{"formula": "Ba1 K1 Pt1 (010)", "sg": "Cmcm", "xc": "GGA-PBE", "surface energy [J/m2]": 0.1}
{"formula": "As1 Co1 F8", "sg": "P1̄", "xc": "r2SCAN+U", "highest magnetic moment on any atom [μ_B]": 2.90, "magnetic polarization J [T]": 0.00, "ferromagnetic stabilization energy relative to the lowest competing magnetic order [meV per magnetic atom]": -1}
{"formula": "C3 Hf1 Ta2", "sg": "P3̄m1", "xc": "r²SCAN", "intrinsic resistivity at 300 K [micro-ohm cm]": 21}
{"formula": "shandite-type Ni₃Sn₂S₂", "sg": "R3̄m", "xc": "GGA-PBEsol", "mean density of states in a window of roughly ±0.2 eV centred on EF [states/eV per atom]": 0.509}
{"formula": "C2 Lu5 Na11 P2", "sg": "P3̄m1", "xc": "r²SCAN", "ΔEf [eV/atom]": -0.4}
{"formula": "B6 Gd1 Mn2", "sg": "Immm", "xc": "r²SCAN", "density [g/cm^3]": 6.66, "energy relative to the most stable decomposition products [meV atom⁻¹]": 6, "cohesive energy [eV/atom]": 5.85, "density of states at the Fermi level [per eV per atom]": 0.21}
{"formula": "c-Na₃PSe₄", "xc": "self-consistent phonons (a learned potential corrected by r2SCAN, on DFT's structure as the potential relaxed it when warm)", "onset temperature of phonon stability (SCPH, ML potential corrected to r²SCAN) [K]": 450, "SCPH static frequency of the lowest cell-doubling phonon at 300 K with an r2SCAN-corrected MLIP [cm⁻¹]": -12, "static-limit frequency of the softest q = 0 optical phonon at 300 K from SCPH with a machine-learned force field corrected to r²SCAN [cm⁻¹]": 64, "lowest optical ω_static(Γ), if polar (SCPH, 300 K, r2SCAN-corrected MLP) [cm⁻¹]": 64, "lowest static mode wavenumber in the superlattice at 300 K from SCPH using an r2SCAN-corrected machine-learned force field [cm⁻¹]": -12, "SCPH anharmonicity parameter σ at T = 300 K with an interatomic potential corrected to the r2SCAN level": 0.26}
{"formula": "Ge1 Mo1 Si1", "sg": "P4/nmm", "xc": "GGA-PBEsol", "electrical resistivity of a square nanowire 8 nm wide at 300 K [micro-ohm cm]": 31.1}